{"compound": "Ca2ZnAl", "space_group": "P4/mmm", "method": "r²SCAN", "ε2 at 3 eV excluding the intraband (Drude) term": 7.4, "ε2 at 5 eV excluding the intraband (Drude) term": 3.9}
{"compound": "Ta4Nb3Mo4", "space_group": "C2/m", "method": "r²SCAN", "ε2 at 0.5 eV excluding the intraband (Drude) term": 86, "ε2 at 0.75 eV excluding the intraband (Drude) term": 53, "ε2 at 1 eV excluding the intraband (Drude) term": 37, "ε2 at 1.25 eV excluding the intraband (Drude) term": 27, "ε2 at 1.5 eV excluding the intraband (Drude) term": 27, "ε2 at 2 eV excluding the intraband (Drude) term": 24}
{"compound": "Y3RhAl3Sn2", "space_group": "P-62m", "method": "r²SCAN", "ε2 at 3 eV excluding the intraband (Drude) term": 16, "ε2 at 5 eV excluding the intraband (Drude) term": 8.5}
{"compound": "BiAlTaO6", "space_group": "P312", "method": "r²SCAN", "ε2 at 0.5 eV excluding the intraband (Drude) term": 0.00, "ε2 at 0.75 eV excluding the intraband (Drude) term": 0.00, "ε2 at 1 eV excluding the intraband (Drude) term": 0.25, "ε2 at 1.25 eV excluding the intraband (Drude) term": 1.6, "ε2 at 1.5 eV excluding the intraband (Drude) term": 1.6, "ε2 at 2 eV excluding the intraband (Drude) term": 4.2}
{"compound": "Y5PS5", "space_group": "C2/m", "method": "r²SCAN", "ε2 at 3 eV excluding the intraband (Drude) term": 2.2, "ε2 at 5 eV excluding the intraband (Drude) term": 6.6}
{"compound": "YTi2", "space_group": "Cmcm", "method": "r²SCAN", "ε2 at 0.5 eV excluding the intraband (Drude) term": 62, "ε2 at 0.75 eV excluding the intraband (Drude) term": 42, "ε2 at 1 eV excluding the intraband (Drude) term": 27, "ε2 at 1.25 eV excluding the intraband (Drude) term": 24, "ε2 at 1.5 eV excluding the intraband (Drude) term": 29, "ε2 at 2 eV excluding the intraband (Drude) term": 24}
{"compound": "Mg2PdBi", "space_group": "Pmma", "method": "r²SCAN", "ε2 at 0.5 eV excluding the intraband (Drude) term": 108, "ε2 at 0.75 eV excluding the intraband (Drude) term": 48, "ε2 at 1 eV excluding the intraband (Drude) term": 34, "ε2 at 1.25 eV excluding the intraband (Drude) term": 23, "ε2 at 1.5 eV excluding the intraband (Drude) term": 15, "ε2 at 2 eV excluding the intraband (Drude) term": 10}
{"compound": "TaRh2Pt", "space_group": "P4/mmm", "method": "r²SCAN", "ε2 at 0.5 eV excluding the intraband (Drude) term": 8.9, "ε2 at 0.75 eV excluding the intraband (Drude) term": 26, "ε2 at 1 eV excluding the intraband (Drude) term": 35, "ε2 at 1.25 eV excluding the intraband (Drude) term": 36, "ε2 at 1.5 eV excluding the intraband (Drude) term": 26, "ε2 at 2 eV excluding the intraband (Drude) term": 40}
{"compound": "Sr2MgAg3Sn4", "space_group": "P-4m2", "method": "r²SCAN", "ε2 at 3 eV excluding the intraband (Drude) term": 14, "ε2 at 5 eV excluding the intraband (Drude) term": 5.3}
{"compound": "Ag7Au2Al2", "space_group": "C2/m", "method": "r²SCAN", "ε2 at 0.5 eV excluding the intraband (Drude) term": 101, "ε2 at 0.75 eV excluding the intraband (Drude) term": 52, "ε2 at 1 eV excluding the intraband (Drude) term": 33, "ε2 at 1.25 eV excluding the intraband (Drude) term": 27, "ε2 at 1.5 eV excluding the intraband (Drude) term": 18, "ε2 at 2 eV excluding the intraband (Drude) term": 13}
{"compound": "Mg3Pt2Ag", "space_group": "P4/mmm", "method": "r²SCAN", "ε2 at 3 eV excluding the intraband (Drude) term": 7.3, "ε2 at 5 eV excluding the intraband (Drude) term": 4.3}
{"compound": "Sr2RhPtGa4", "space_group": "Amm2", "method": "r²SCAN", "ε2 at 3 eV excluding the intraband (Drude) term": 7.9, "ε2 at 5 eV excluding the intraband (Drude) term": 5.2}
{"compound": "Fe2CrAl", "space_group": "Fm-3m", "method": "r²SCAN", "ε2 at 0.5 eV excluding the intraband (Drude) term": 67, "ε2 at 0.75 eV excluding the intraband (Drude) term": 53, "ε2 at 1 eV excluding the intraband (Drude) term": 34, "ε2 at 1.25 eV excluding the intraband (Drude) term": 32, "ε2 at 1.5 eV excluding the intraband (Drude) term": 30, "ε2 at 2 eV excluding the intraband (Drude) term": 26}
{"compound": "Au3Zn2Sn2", "space_group": "C2/m", "method": "r²SCAN", "ε2 at 3 eV excluding the intraband (Drude) term": 10, "ε2 at 5 eV excluding the intraband (Drude) term": 3.6}
{"compound": "Sr2Cu4Ge3Sb", "space_group": "P-4m2", "method": "r²SCAN", "ε2 at 0.5 eV excluding the intraband (Drude) term": 106, "ε2 at 0.75 eV excluding the intraband (Drude) term": 44, "ε2 at 1 eV excluding the intraband (Drude) term": 27, "ε2 at 1.25 eV excluding the intraband (Drude) term": 16, "ε2 at 1.5 eV excluding the intraband (Drude) term": 13, "ε2 at 2 eV excluding the intraband (Drude) term": 8.3}
{"compound": "LaRuSn2", "space_group": "Cmcm", "method": "r²SCAN", "ε2 at 3 eV excluding the intraband (Drude) term": 12, "ε2 at 5 eV excluding the intraband (Drude) term": 8.4}